First-principles data

Y5PTe5 (space group C2/m) by r2SCAN+rVV10 => computed band gap including spin-orbit coupling 0.00 eV
AgGeTeS (space group Cm) by r2SCAN+rVV10 => Drude plasma energy ħΩ_p 3.52 eV, root mean square (RMS) electron velocity on the Fermi surface 8.33 ×10⁵ m/s, bulk resistivity × electron mean free path 35.8 ×10⁻¹⁶ Ω m², minimum plasma energy ħω_p 0.67 eV, Drude plasma energy (maximum over directions) 5.85 eV, ρλ product along the best axis 13.5 ×10⁻¹⁶ Ω m²
SrNi2Ti2O7 (space group Fmm2) by r2SCAN+U => NN Ti–O separation 1.86 Å, NN Ni–O separation 2.02 Å, NN Sr–O separation 2.64 Å
Ba2Pt6GaSb (space group C2/m) by r2SCAN => interband part of Im ε(ω) at a photon energy of 0.5 eV 42, interband part of Im ε(ω) at a photon energy of 0.75 eV 31, interband part of Im ε(ω) at a photon energy of 1 eV 28, interband part of Im ε(ω) at a photon energy of 1.25 eV 23, interband part of Im ε(ω) at a photon energy of 1.5 eV 21, interband part of Im ε(ω) at a photon energy of 2 eV 20
RbH2SeI (space group Pmma) by r2SCAN+rVV10 => Rb-site V_zz 3.42 ×10²¹ V/m², electric field gradient asymmetry η at the rubidium nucleus 0.26, modulus of the rubidium nuclear quadrupole coupling e²Qq/h 11.0 MHz, highest nuclear quadrupole resonance frequency of rubidium 5.58 MHz, H-site V_zz 1.47 ×10²¹ V/m², electric field gradient asymmetry η at the hydrogen nucleus 0.15
Zr3BN (space group Cmcm) by r2SCAN => compression modulus 175 GPa
Hf3CoIr2Bi3 (space group Imm2) by r2SCAN => net magnetization 0.00 μ_B/atom
rock-salt VC (space group Fm-3m), +1.12% shear strain between [110] and [001] by PET-OMat-S (machine-learned potential) => strain-induced change in total energy 0.673 meV/atom, stress in shear 2.182 GPa